DFT results

Formula; Space group; Theory; Result
Ba2Pt3CuSb4; P-4m2, #115; r²SCAN; "⟨q_Bader⟩(Ba) 1.31 e; ⟨q_Bader⟩(Pt) -1.04 e; ⟨q_Bader⟩(Cu) -0.01 e; ⟨q_Bader⟩(Sb) 0.13 e"
Ag3AuZn; C2/m; r²SCAN; "⟨q_Bader⟩(Ag) 0.02 e; ⟨q_Bader⟩(Au) -0.52 e; ⟨q_Bader⟩(Zn) 0.46 e"
ZrMnCoP2; I-4m2; r²SCAN; "⟨q_Bader⟩(Zr) 1.71 e; ⟨q_Bader⟩(Mn) 0.24 e; ⟨q_Bader⟩(Co) -0.13 e; ⟨q_Bader⟩(P) -0.91 e"
Zn2Sn; Imm2; r²SCAN; "⟨q_Bader⟩(Zn) -0.03 e; ⟨q_Bader⟩(Sn) 0.05 e"
AuGe2Te2; C2/c, #15; r2SCAN+rVV10; "⟨q_Bader⟩(Au) -0.51 e; ⟨q_Bader⟩(Ge) 0.43 e; ⟨q_Bader⟩(Te) -0.18 e"
Zr5Rh3; P63/mcm; r²SCAN; "⟨q_Bader⟩(Zr) 1.26 e; ⟨q_Bader⟩(Rh) -2.10 e"
Pd8AuZn2; C2/m; r²SCAN; "⟨q_Bader⟩(Pd) -0.12 e; ⟨q_Bader⟩(Au) -0.18 e; ⟨q_Bader⟩(Zn) 0.56 e"
YRu2B2; I4/mmm; r²SCAN; "⟨q_Bader⟩(Y) 1.83 e; ⟨q_Bader⟩(Ru) -0.58 e; ⟨q_Bader⟩(B) -0.34 e"